First-principles data

[anisotropic Eliashberg theory in r2SCAN] orthorhombic Zr3NiC (No. 63): r2SCAN superconducting critical temperature from the anisotropic Eliashberg equations with any spin–orbit coupling (SOC) correction applied = 0.0 K
[anisotropic Eliashberg theory in r2SCAN] rock-salt AlP (Fm-3m), spin-orbit: if heavy: r2SCAN superconducting critical temperature from the anisotropic Eliashberg equations with any spin–orbit coupling (SOC) correction applied = 11.3 K
[Allen and Dynes's formula (on r2SCAN's linear response, with PBEsol's spin-orbit correction)] cubic Sr3Ir4Ga4 (No. 217): r2SCAN superconducting critical temperature from the anisotropic Eliashberg equations with any spin–orbit coupling (SOC) correction applied = 0.3 K, isotropic Eliashberg T_c (r2SCAN, SOC-corrected where applicable) = 0.3 K, clean-limit coherence length (r2SCAN, with any SOC correction) = 709 nm